{"formula": "RhPt2Zn", "sg": "P4/mmm", "xc": "r2SCAN meta-GGA", "principal EFG component V_zz at the Rh site [×10²¹ V/m²]": -2.55, "η_Q(Rh)": 0.00, "principal EFG component V_zz at the Zn site [×10²¹ V/m²]": -3.21, "η_Q(Zn)": 0.00, "abs(C_Q) for Zn [MHz]": 9.48, "highest pure quadrupole resonance frequency of zinc [MHz]": 2.84}